{"formula": "intermetallic Be8CoIrAl2", "sg": "#115", "case": "+1% uniaxial deformation along [100], cell otherwise fixed", "xc": "r²SCAN", "harmonic average of the effective mass of holes over crystal directions [m0]": 0.291, "total energy per atom referenced to zero strain [meV per atom]": 1.098, "σ (uniaxial, tension positive) [GPa]": 3.954}
{"formula": "ordered Cs0.5Rb0.5CaAs0.5Sb0.5", "sg": "#99", "xc": "LDA", "remark": "doubtful", "harmonic average of the effective mass of holes over crystal directions [m0]": 0.915}
{"formula": "ordered Sc0.25Al0.5Ga0.25N", "sg": "#65", "xc": "revTPSS", "harmonic average of the effective mass of holes over crystal directions [m0]": 0.585}
{"formula": "nickel platinum fluoride Ni2PtF8", "sg": "#12", "xc": "r2SCAN+rVV10", "remark": "not the ground state; doubtful", "harmonic average of the effective mass of holes over crystal directions [m0]": 7.026}
{"formula": "Pb2Mg2SSe3", "sg": "P4mm", "case": "at 1.5 GPa", "xc": "r²SCAN", "harmonic average of the effective mass of holes over crystal directions [m0]": 0.311}
{"formula": "strontium calcium molybdenum nitride SrCa2MoN4", "sg": "#31", "case": "under 4 GPa", "xc": "GGA-PBEsol", "harmonic average of the effective mass of holes over crystal directions [m0]": 2.444}
{"formula": "sodium antimony disulfide", "sg": "#160", "xc": "GGA-PBEsol", "harmonic average of the effective mass of holes over crystal directions [m0]": 0.752, "VRH shear modulus G [GPa]": 20.95, "VRH-averaged elastic modulus E [GPa]": 54.53, "elastic modulus C11 [GPa]": 89.26, "elastic modulus C12 [GPa]": 30.95}
{"formula": "beryllium sulphide", "sg": "#164", "xc": "LDA", "harmonic average of the effective mass of holes over crystal directions [m0]": 0.735}
{"formula": "ordered Ga0.5Al0.5Se0.5S0.5", "sg": "#156", "case": "atomically thin sheet, 2 ML", "xc": "rVV10", "harmonic average of the effective mass of holes over crystal directions [m0]": 3.139}
{"formula": "HgGa4P4Se", "sg": "#160", "xc": "GGA-PBEsol", "harmonic average of the effective mass of holes over crystal directions [m0]": 0.238, "VRH shear modulus G [GPa]": 40.39, "VRH-averaged elastic modulus E [GPa]": 103.2, "elastic modulus C11 [GPa]": 136.5, "elastic modulus C12 [GPa]": 44.59}
{"formula": "SbNO", "sg": "#24", "xc": "GGA-PBEsol", "harmonic average of the effective mass of holes over crystal directions [m0]": 2.809}
{"formula": "AsNO", "sg": "Cc", "xc": "r²SCAN", "remark": "doubtful", "harmonic average of the effective mass of holes over crystal directions [m0]": 2.211}